Computed values

Task: estimate the r2SCAN result for Cl₈K₆Mg (space group P6₃/mmc).
Answer: atomic volume 31.6 Å3/atom

Q: What does LDA give for ZrS (space group P4/nmm)?
A: The density of states N(E) averaged over approximately EF ± 0.4 eV is 0.629 states/eV per atom.

Task: estimate the r2SCAN result for Bi₂O₉Si₃ (space group P6₃/m).
Answer: volumetric mass density 5.56 g/cm³, signed distance to the hull of all other phases (positive above) 3 meV atom⁻¹ and cohesion energy 5.60 eV per atom

Task: estimate the r2SCAN+rVV10 result for BaC₂F₆O₆S₂ (space group C2/c) (remark: without LO-TO splitting).
Answer: highest phonon wavenumber at q = 0 (without LO–TO splitting) 1327 cm-1

Task: estimate the r2SCAN+rVV10 result for LiNpRbTe₃ (space group Cmcm).
Answer: mean Rb Bader volume 29.2 Å3, mean Li Bader volume 3.8 Å3, mean Np Bader volume 22.4 Å3 and mean Te Bader volume 49.3 Å3

Task: estimate the HSE06 result for AlCu₂InSe₄ (space group I4̄) (-0.75% biaxial strain in the (001) plane).
Answer: a 5.691 Å, c-axis length 11.48 Å, volumetric mass density 5.223 g/cm³, ⟨dNN⟩ 2.440 Å, minimum first-shell distance around In 2.595 Å and maximum distance from In to its first-shell neighbors 2.595 Å

Q: What does r2SCAN+rVV10 give for a hexagonal hafnium(0001)/tetragonal Ba₂HfS₄(110) junction, coincidence cell 2 (remark: this method failed a lab check: work of separation)?
A: The work of separation W_sep is 2.02 J/m^2.

Q: What does r2SCAN give for Sr5Zn5Ga2 (space group C2/m)?
A: The reflectance at 450 nm is 47 %, the reflectance at 550 nm is 53 %, the reflectance at 633 nm is 64 % and the reflectance at 650 nm is 65 %.